Formula	Space group	Functional	Result
LiScGe2O6	C2/c	r²SCAN	cell volume 473.2 Å³; number of formula units Z 4; volume per atom 11.83 Å³
orthorhombic NbCoAl	#62	r²SCAN	conventional cell volume (12 atoms) 171.9 Å³
triclinic AuN2Se	#2	HSE06+D3(BJ)	volume of the conventional unit cell 182.1 Å³; number of atoms in the cell 8
2H-WS2	-	r²SCAN+rVV10	unit cell volume (Z = 2) 108.7 Å³
monoclinic CaCu3AuAl8	#12	MACE-MPA-0 (machine-learned potential)	unit cell volume (Z = 2) 418.5 Å³; volume per atom 16.10 Å³
orthorhombic CaInBr3	#63	HSE06	volume of the conventional unit cell 675.7 Å³; number of atoms in the cell 20; volume per atom 33.78 Å³
LiAlGe2Si5As2	C2/m	r²SCAN	unit cell volume 937.2 Å³; number of formula units Z 4
Mo2ZrCN2	P3m1	r²SCAN	unit cell volume (Z = 1) 65.35 Å³